Simulation summary

Within r²SCAN, La2AgSi [Amm2] is found to have an unscreened free-electron (Drude) plasma energy of 2.23 eV, a smallest principal Drude plasma energy ħω_p of 1.87 eV, a position of the lowest plasmon resonance of 12.03 eV, a quasi-static Q_LSPR (−ε1/ε2) at 633 nm of 0.01, a solar absorptance of an opaque sample of 48 % and a visible transmittance T_vis at a film thickness of 10 nm of 29 %.

Within r²SCAN, Y2MgFe2 [P4/mbm] is found to have an unscreened free-electron (Drude) plasma energy of 2.94 eV, a position of the lowest plasmon resonance of 12.90 eV, a quasi-static Q_LSPR (−ε1/ε2) at 633 nm of 0.26, a solar absorptance of an opaque sample of 42 %, a visible transmittance T_vis at a film thickness of 10 nm of 27 % and a bandwidth of hyperbolic dispersion of 0.00 eV.

Ba2Pt4SnSb3 [P-4m2] was studied in r²SCAN, where its unscreened free-electron (Drude) plasma energy equals 4.21 eV, its smallest principal Drude plasma energy ħω_p equals 2.60 eV, its position of the lowest plasmon resonance equals 12.20 eV, its quasi-static Q_LSPR (−ε1/ε2) at 633 nm equals 0.23, its solar absorptance of an opaque sample equals 44 % and its visible transmittance T_vis at a film thickness of 10 nm equals 37 %.

Within r2SCAN+rVV10, ordered Ta0.5Nb0.5Te2 [P-6m2] is found to have an unscreened free-electron (Drude) plasma energy of 1.73 eV, a smallest principal Drude plasma energy ħω_p of 0.84 eV, a position of the lowest plasmon resonance of 0.47 eV, a width of the transparency window above the plasmon of 0.06 eV, a solar absorptance of an opaque sample of 65 % and a visible transmittance T_vis at a film thickness of 10 nm of 41 %.

Within r²SCAN, Sc3InO [Cmcm] is found to have an unscreened free-electron (Drude) plasma energy of 3.25 eV, a smallest principal Drude plasma energy ħω_p of 1.54 eV, a position of the lowest plasmon resonance of 13.58 eV, a solar absorptance of an opaque sample of 50 %, a visible transmittance T_vis at a film thickness of 10 nm of 32 % and a bandwidth of hyperbolic dispersion of 0.00 eV.

MgIr3 [Imm2] was studied in r²SCAN, where its unscreened free-electron (Drude) plasma energy equals 5.79 eV, its smallest principal Drude plasma energy ħω_p equals 3.84 eV, its quasi-static Q_LSPR (−ε1/ε2) at 633 nm equals 0.20, its solar absorptance of an opaque sample equals 33 %, its visible transmittance T_vis at a film thickness of 10 nm equals 14 % and its bandwidth of hyperbolic dispersion equals 0.00 eV.

ZrNiAl5 [P4/mmm] was studied in r²SCAN, where its unscreened free-electron (Drude) plasma energy equals 4.83 eV, its smallest principal Drude plasma energy ħω_p equals 3.25 eV, its position of the lowest plasmon resonance equals 16.44 eV, its solar absorptance of an opaque sample equals 44 %, its visible transmittance T_vis at a film thickness of 10 nm equals 23 % and its bandwidth of hyperbolic dispersion equals 0.00 eV.

NiRu5Ga6 [Immm] was studied in r²SCAN, where its unscreened free-electron (Drude) plasma energy equals 5.03 eV, its smallest principal Drude plasma energy ħω_p equals 4.59 eV, its position of the lowest plasmon resonance equals 20.04 eV, its solar absorptance of an opaque sample equals 43 %, its visible transmittance T_vis at a film thickness of 10 nm equals 32 % and its bandwidth of hyperbolic dispersion equals 0.00 eV.